{"compound": "Ca2Ni9Ga", "space_group": "Cmmm", "method": "r2SCAN", "main component V_zz of the EFG tensor at Ca [×10²¹ V/m²]": 2.79, "η of the EFG at Ca": 0.27, "magnitude of the Ca quadrupole coupling constant [MHz]": 2.75, "max. NQR freq. (Ca) [MHz]": 0.586, "main component V_zz of the EFG tensor at Ga [×10²¹ V/m²]": 9.25, "η of the EFG at Ga": 0.74}
{"compound": "ordered Ti2Ta0.5Nb0.5", "space_group": "P-1, #2", "method": "r2SCAN", "per-atom electron population of the occupied Ti(3d) states": 2.9, "E_F-referenced center of mass of the occupied Ti 3d partial DOS [eV]": -1.19, "per-atom electron population of the occupied Ta(5d) states": 4.2, "E_F-referenced center of mass of the occupied Ta 5d partial DOS [eV]": -1.59, "per-atom electron population of the occupied Nb(4d) states": 4.5, "E_F-referenced center of mass of the occupied Nb 4d partial DOS [eV]": -1.52}
{"compound": "Na4Yb2SiP4", "space_group": "Cc, #9", "method": "r2SCAN", "DOS at the Fermi level [per eV per atom]": 0.31}
{"compound": "MnCr2O8 (manganese chromium oxide)", "space_group": "P-3, #147", "system": "spins parallel", "method": "TASK", "magnetization M [μB/atom]": 0.27}
{"compound": "Cu2MgTiO4", "space_group": "C2/m", "method": "r²SCAN+U", "mean atomic volume [Å3/atom]": 11.3}
{"compound": "Cs3Pr2PmS6 (cesium praseodymium promethium sulfide)", "space_group": "C2/m, #12", "method": "r²SCAN+rVV10", "minimum Pm–S interatomic distance [Å]": 2.85, "minimum Pr–S interatomic distance [Å]": 2.89, "minimum Cs–S interatomic distance [Å]": 3.49}
{"compound": "ordered Sn0.25Ge0.75Cl2", "space_group": "P1, #1", "method": "r²SCAN+rVV10", "energy above the hull (EAH) [meV atom⁻¹]": 80, "cohesive energy (E_coh) [eV per atom]": 3.13, "ρ [g/cm^3]": 2.67, "formation energy with SOC [eV per atom]": -0.943}
{"compound": "PbBiIO6", "space_group": "P312, #149", "method": "r²SCAN shifted to the HSE06 gap + spin-orbit coupling", "real part of the refractive index at 589 nm with the electric field perpendicular to c": 2.39, "refractive index along the c axis at 589 nm": 2.21}
{"compound": "Sc8SbAs3Te4", "space_group": "R-3m, #166", "method": "r2SCAN", "per-atom electron population of the occupied As(4s) states": 1.6, "E_F-referenced center of mass of the occupied As 4s partial DOS [eV]": -11.56, "per-atom electron population of the occupied As(4p) states": 4.1, "E_F-referenced center of mass of the occupied As 4p partial DOS [eV]": -3.48, "per-atom electron population of the occupied Te(5s) states": 1.7, "E_F-referenced center of mass of the occupied Te 5s partial DOS [eV]": -12.39}
{"compound": "Cd3Hg2ZnTe6 (cadmium mercury zinc telluride)", "space_group": "Cm, #8", "method": "r2SCAN", "formation enthalpy [eV per atom]": -0.43}
{"compound": "La-Sc-Ru compound LaSc5Ru6", "space_group": "Immm, #71", "method": "r2SCAN", "per-atom electron population of the occupied La(5d) states": 2.7, "E_F-referenced center of mass of the occupied La 5d partial DOS [eV]": -2.44, "per-atom electron population of the occupied La(4f) states": 0.4, "E_F-referenced center of mass of the occupied La 4f partial DOS [eV]": -1.40, "per-atom electron population of the occupied Sc(3d) states": 1.8, "E_F-referenced center of mass of the occupied Sc 3d partial DOS [eV]": -1.83}
{"compound": "AuS2Cl", "space_group": "C2221", "method": "BEEF-vdW", "mean atomic volume [Å3/atom]": 28.0}
{"compound": "chalcopyrite ZnSiP2", "space_group": "I-42d, #122", "system": "H_{i} defect, in the growth that favours it most", "method": "r²SCAN with HSE06 band edges", "ΔE_f(q = +1) with the Fermi energy at the VBM [eV]": 0.75, "ΔE_f(q = -1) with the Fermi energy at the VBM [eV]": 3.40}
{"compound": "Pt-Cu-Au compound Pt2CuAu", "space_group": "I4/mmm, #139", "system": "on the lattice of Pt2CuZn", "method": "r2SCAN", "resistivity ρ at 300 K [μΩ·cm]": 8.6}
{"compound": "Ti4InGeC2", "space_group": "P-6m2, #187", "method": "HSE06", "calculated E_g [eV]": 0.00}
{"compound": "IrGe(101) (Pnma)/LiI(111) (Fm-3m) junction", "method": "r²SCAN+rVV10", "shortest nearest-neighbor distance across the interface [Å]": 2.66, "interface dipole potential step ΔV [eV]": 1.41}